Computed values

Formula, Method, Remark, Result
Fm-3m Pt(110) on P41212 Ti5Si4(101), r2SCAN+rVV10, -, ideal work of separation (W_sep) 5.71 J/m²; shortest nearest-neighbor distance across the interface 2.29 Å; contact potential across the interface 1.05 eV
Rh(100)/SrAgP(10-10) interface, r2SCAN+rVV10, this method failed a lab check: work of separation, ideal work of separation (W_sep) 2.73 J/m²
SmSF(001)/SrMoO4(001) interface, r2SCAN+rVV10, -, ideal work of separation (W_sep) 1.09 J/m²; shortest nearest-neighbor distance across the interface 2.43 Å; dipole potential step across the interface 1.02 eV
P6/mmm TaB2(0001) on 6H SiC(0001)B, r2SCAN+rVV10, this method failed a lab check: work of separation, ideal work of separation (W_sep) 5.32 J/m²
ZrN(100)/NaLuS2(0001) interface, r2SCAN+rVV10, this method failed a lab check: work of separation, ideal work of separation (W_sep) 0.55 J/m²
NaCl(100)/orthorhombic SrZrO3(010) interface, r2SCAN+rVV10, -, ideal work of separation (W_sep) 1.10 J/m²; shortest nearest-neighbor distance across the interface 2.43 Å; dipole potential step across the interface 0.387 eV
Al(001) deposited on Ti-ended Ti2AlC(0001), r2SCAN+rVV10, this method failed its lab check, separation work 4.06 J/m²; W_adh (upper limit 2 × metal surface energy) 2.39 J/m²; wetting angle 0 degrees
CuBSe2(101)/GaAs(110) interface, r2SCAN+rVV10, -, ideal work of separation (W_sep) 0.838 J/m²; shortest nearest-neighbor distance across the interface 2.26 Å; dipole potential step across the interface 0.00409 eV
TiN(001) deposited on TiO2-ended BaTiO3(001), r2SCAN+rVV10, this method failed a lab check: a work of adhesion's change between two substrates, separation work 1.74 J/m²; W_adh (upper limit 2 × metal surface energy) 1.74 J/m²; wetting angle 91.4 degrees
ZnSe(110)/Sb2Se3(100) interface, r2SCAN+rVV10, -, ideal work of separation (W_sep) 0.285 J/m²; shortest nearest-neighbor distance across the interface 2.64 Å; dipole potential step across the interface 0.834 eV
CaB2O4(001)/RbErS2(10-14) interface, r2SCAN+rVV10, -, ideal work of separation (W_sep) 0.55 J/m²; shortest nearest-neighbor distance across the interface 2.27 Å; dipole potential step across the interface -0.58 eV
ZrIr3(110)/CuGaS2(101) interface, r2SCAN+rVV10, this method failed a lab check: work of separation, ideal work of separation (W_sep) 2.33 J/m²